1. Mn5O24P6Sb in P1, #1, antimony-121 Mössbauer spectra: r²SCAN isomer shift against InSb (Sb) 9.47 mm/s, quadrupole coupling (Sb) -2.21 mm/s, field gradient Vzz (Sb) 5.03 ×10²¹ V/m², field gradient's asymmetry (Sb) 0.09
2. AlCs3Sb2 in Ibam, #72, antimony-121 Mössbauer spectra: r2SCAN+rVV10 isomer shift against InSb (Sb) 0.79 mm/s, quadrupole coupling (Sb) 8.07 mm/s, field gradient Vzz (Sb) -18.4 ×10²¹ V/m², field gradient's asymmetry (Sb) 0.31